Simulation summary

Compound & Space group & Theory & Result \\
\hline
HfTiSi & Pnma & MACE-MPA-0 (machine-learned potential) & conventional cell volume 203.7 Å³; number of formula units Z 4 \\
SnGe2Se6 & C2/c, #15 & AM05 & unit cell volume 1054 Å³; number of formula units Z 4 \\
GeCr2SiTe6 & R3, #146 & PBE+D3(BJ) & unit cell volume (hexagonal axes) 792.7 Å³; number of formula units Z 3; volume per atom 26.42 Å³ \\
ordered RuIn0.2Al0.8 & P4/mmm, #123 & PBEsol & unit cell volume 138.2 Å³; number of atoms in the cell 10 \\
PF3 & P2_13, #198 & r2SCAN+rVV10 & volume of the conventional unit cell (Z = 4) 276.8 Å³ \\
Zr3S2Se4 & P3m1 & rVV10 & conventional cell volume (Z = 1) 225.4 Å³; volume per atom 25.04 Å³ \\
Ag3Sb & Pmmn, #59 & r2SCAN & volume of the unit cell 156.0 Å³; number of atoms in the cell 8; volume per atom 19.50 Å³ \\
Ca3O2(OH)2 & R-3m & r2SCAN+rVV10 & conventional cell volume (hexagonal axes) 318.1 Å³; number of formula units Z 3 \\
Rh2Ca & Fd-3m, #227 & MACE-MPA-0 (machine-learned potential) & unit cell volume (Z = 8) 438.3 Å³ \\
ThKRbBr6 & P-31c, #163 & r2SCAN+rVV10 & cell volume V (18 atoms) 742.0 Å³ \\
Ag2ZnF4 & Aem2 & PBEsol & cell volume (28 atoms) 422.0 Å³ \\
Al3Te2Se2 & C2/m & PBEsol+D4 & volume of the unit cell (Z = 2) 312.1 Å³ \\
La2NiMnO6 & P21/c & HSE06 & unit cell volume (20 atoms) 231.6 Å³ \\
AlNb6Sb & Pm-3, #200 & PBEsol & volume of the unit cell 140.1 Å³; number of atoms in the cell 8; volume per atom 17.52 Å³ \\
SrGa5 & P6/mmm & PBEsol & unit cell volume 121.9 Å³; number of atoms in the cell 6 \\
AlRuTi & Amm2, #38 & rev-vdW-DF2 & unit cell volume (Z = 8) 370.4 Å³ \\
Pd6Y2B & R-3m, #166 & PBEsol & cell volume V (hexagonal axes, 27 atoms) 426.6 Å³ \\
alpha-InCuSe2 & - & PBEsol & unit cell volume 385.1 Å³; number of formula units Z 4 \\
GaNa3P2 & Ibam, #72 & r2SCAN & unit cell volume (24 atoms) 541.4 Å³; volume per atom 22.56 Å³ \\
InScSb2Se2Te4 & Pm, #6 & BEEF-vdW & unit cell volume 320.8 Å³; number of atoms in the cell 10; volume per atom 32.08 Å³ \\
Cr3Nb & Immm, #71 & HSE12s & conventional cell volume 102.8 Å³; number of atoms in the cell 8 \\
Ga3Pt4Ge4 & R3m, #160 & r2SCAN & volume of the conventional unit cell (hexagonal axes, Z = 3) 573.5 Å³ \\
S2I & C2/m & r2SCAN+D3(BJ) & volume of the conventional unit cell (Z = 4) 327.0 Å³; volume per atom 27.25 Å³ \\
As8S14 & P-1, #2 & r2SCAN+D4 & volume of the unit cell 594.0 Å³; number of formula units Z 1; volume per atom 27.00 Å³ \\